crystal; space group; theory; result
ErBi₂O₄Cl; P4/mmm, No. 123; r2SCAN meta-GGA; "nearest neighbours (Bi–O) 2.22 Å; nearest neighbours (Er–O) 2.35 Å; nearest neighbours (Bi–Cl) 3.38 Å"
Au₄Al; P2₁3, No. 198; r2SCAN meta-GGA; nearest neighbours (Au–Al) 2.60 Å
Ni20Al3B6; Fm-3m; r2SCAN meta-GGA; "nearest neighbours (Ni–B) 2.06 Å; nearest neighbours (Ni–Al) 2.38 Å"
Sr2Pd4ZnSb3; P-4m2; r2SCAN meta-GGA; "nearest neighbours (Pd–Sb) 2.62 Å; nearest neighbours (Pd–Zn) 2.62 Å; nearest neighbours (Sr–Pd) 3.47 Å"
W₂Rh₃Ir₃; Pm, No. 6; r2SCAN meta-GGA; "nearest neighbours (Rh–Ir) 2.69 Å; nearest neighbours (Rh–Rh) 2.69 Å; nearest neighbours (W–Ir) 2.69 Å"
ordered InAs₀.₂₅P₀.₇₅; P4̄3m, No. 215; r²SCAN+rVV10; "nearest neighbours (In–P) 2.56 Å; nearest neighbours (In–As) 2.61 Å"
Na₂Mn(PO₄)F; P2₁/c, No. 14; r²SCAN+U; "nearest neighbours (P–O) 1.54 Å; nearest neighbours (Mn–O) 2.13 Å; nearest neighbours (Mn–F) 2.15 Å; nearest neighbours (Na–F) 2.25 Å"
Nb₂Ni₂Zn; P4/mbm, No. 127; r2SCAN meta-GGA; "nearest neighbours (Ni–Ni) 2.39 Å; nearest neighbours (Nb–Ni) 2.46 Å; nearest neighbours (Ni–Zn) 2.66 Å"